La5Ag3 (space group P4/mmm) by DFT (r2SCAN) -> plasma frequency 3.12 eV, rms Fermi velocity 3.45 ×10⁵ m/s, resistivity times mean free path 18.6 ×10⁻¹⁶ Ω m², lowest plasma frequency 0.77 eV, highest plasma frequency 3.79 eV, resistivity times mean free path along best axis 12.7 ×10⁻¹⁶ Ω m²
trigonal Ta2C(01-11)/trigonal Ta2N(11-2-1) interface by r²SCAN+rVV10 -> work of separation 5.59 J/m², shortest distance across 2.16 Å, contact potential 0.248 eV
Rb3CoO2 (space group Pnma) by hybrid DFT (HSE06) -> computed band gap 2.8 eV
HfNbSe4 (space group P2/m) by rVV10 -> lowest optical phonon at the zone centre (negative if imaginary) 73.09 cm⁻¹
Bi2Sb2S3 (space group R-3m), conduction-band electrons by HSE06 with spin–orbit coupling -> highest power factor over relaxation time (with a coefficient of at least 100 microvolt per K, 300 K) 9.9 ×10¹⁰ W/(m K² s)
m-zirconia, La-La pair (LaZr–LaZr) by hybrid DFT (HSE06) (remark: the host may rearrange around La_Zr–La_Zr(0)) -> transition level above valence band (0/-2) 1.19 eV, transition level below conduction band (0/-2) 4.02 eV
C11H9N3O2S (space group P21) by r²SCAN+rVV10 shifted to the HSE06 gap -> refractive index at long wavelengths 1.97, electronic permittivity 3.87, refractive index at 589 nm 1.87, birefringence at long wavelengths 0.623, birefringence at 589 nm 1.020, onset of direct absorption at 1 per μm 1.89 eV
Cu2Ag5 (space group I4/mmm) by DFT (r2SCAN) -> plasma frequency 8.46 eV, rms Fermi velocity 12.7 ×10⁵ m/s, resistivity times mean free path 9.03 ×10⁻¹⁶ Ω m², lowest plasma frequency 8.25 eV, highest plasma frequency 8.86 eV, resistivity times mean free path along best axis 9.00 ×10⁻¹⁶ Ω m²
BaSr (space group P-3m1) by DFT (r2SCAN) -> formation energy 0.0 eV/atom
GdY7Si8O28 (space group P2) by DFT (r2SCAN) -> formation energy -3.5 eV/atom
Nb2Cu (space group Fmmm) by DFT (r2SCAN) -> elastic constant (C44) 63.8 GPa, elastic constant (C55) 86.4 GPa, elastic constant (C66) 32.2 GPa
FeN2F2 (space group C2/m) by r²SCAN+rVV10 -> elastic constant (C46) 1.8 GPa
BaZnPF (space group P4/nmm), Ba vacancy (VBa) by r²SCAN with HSE06 band edges -> transition level above valence band (0/-1) 0.05 eV, transition level below conduction band (0/-1) 1.18 eV, transition level above valence band (-1/-2) 0.19 eV, transition level below conduction band (-1/-2) 1.04 eV
magnesium cyanamide (space group P63/mmc), O-for-N substitution (ON), in the growth that favours it most by r²SCAN with HSE06 band edges -> formation energy with Fermi level at valence band top (charge +1) 0.61 eV, formation energy with Fermi level at valence band top (charge 0) 3.64 eV, formation energy with Fermi level at valence band top (charge -1) 7.00 eV
silver hexafluorotitanate (space group P-31m) by PET-MAD-S 1.6+D3(BJ) (machine-learned potential) (remark: without LO-TO splitting) -> highest zone-center phonon 598 cm-1
CaTiSiO5 (space group C2/c), Ca vacancy by hybrid DFT (HSE06) -> transition level above valence band (+1/-2) 1.35 eV, transition level below conduction band (+1/-2) 3.34 eV
RhAuBi2 (space group P-3m1) by DFT (r2SCAN) -> elastic constant (C11) 125 GPa, elastic constant (C12) 82.9 GPa, elastic constant (C13) 71.4 GPa, elastic constant (C33) 163 GPa, elastic constant (C44) 23.2 GPa, elastic constant (C14) 5.1 GPa
ZrTi2Mo2N5 (space group R-3m) by DFT (r2SCAN) -> magnetic moment 0.0 μB/atom
In2GaF5 (space group C2/c) by r²SCAN+rVV10 -> hole mass (at 2° from c) 0.64 m_e, hole mass (along b) 3.6 m_e, hole mass (at 2° from the normal to the bc plane) 4.4 m_e
SrHf2F10 (space group C2/c) by DFT (r2SCAN) -> elastic constant (C46) -5.8 GPa
Ag3Cu3P2S8 (space group P1), conduction-band electrons by r²SCAN with spin–orbit coupling -> Seebeck coefficient at 300 K (doping 1e+18 per cm³) -317 μV/K, Seebeck coefficient at 300 K (doping 1e+19 per cm³) -140 μV/K, Seebeck coefficient at 300 K (doping 1e+20 per cm³) -44 μV/K, Seebeck coefficient at 300 K (doping 1e+21 per cm³) -47 μV/K
Ag2In2Te3S (space group C2), at 300 K by r²SCAN+rVV10 -> frequency below which heat is carried in 100 nm grains (50%) 27 cm-1, frequency below which heat is carried in 100 nm grains (90%) 76 cm-1
Mg2Cd3S3Se2 (space group R3m), -3% biaxial strain in the (0001) plane by hybrid DFT (HSE06) -> computed band gap 1.8 eV
Ta3V3C (space group Fd-3m) by DFT (r2SCAN) -> bulk modulus 230 GPa
Na3CmV2O8 (space group P21/c) by DFT (r2SCAN) -> sizes of spin moments (with spin-orbit coupling, Cm) 6.18 μB
Ga4SnSb2Te (110) (space group I-42m) by band alignment in G0W0 (on r²SCAN's bands) -> surface ionisation energy by G0W0 5.14 eV, surface electron affinity by G0W0 4.41 eV, margin for making hydrogen at pH 7 by G0W0 -0.38 eV, margin for making oxygen at pH 7 by G0W0 -0.11 eV, limiting margin for splitting neutral water by G0W0 at the most stable face -0.38 eV
MnInTeO6 (space group Pc) by r²SCAN+U -> bulk modulus 176 GPa
Pd9Al2Sn (space group P4/mmm) by DFT (r2SCAN) -> mean interband ε2 from 800 to 2500 nm 31
Ag2AuSbTe4 (space group P2/m) by hybrid DFT (HSE06) -> computed band gap with spin-orbit coupling 0.00 eV
Ga6S2Se2Te5 (space group C2/m) by r²SCAN+D3(BJ) -> density of states within about 0.4 eV of the Fermi level 0.166 states/eV per atom
Ba2MnZrS5 (space group Cmc21) by r²SCAN+rVV10 -> field gradient Vzz (Mn) 5.91 ×10²¹ V/m², field gradient's asymmetry (Mn) 0.39, quadrupole coupling size (Mn) 47.2 MHz, highest NQR line (Mn) 13.8 MHz, field gradient Vzz (Zr) -8.41 ×10²¹ V/m², field gradient's asymmetry (Zr) 0.50
MgCu2Zn (space group P4/mmm) by DFT (r2SCAN) -> resistivity times mean free path along worst axis 8.80 ×10⁻¹⁶ Ω m²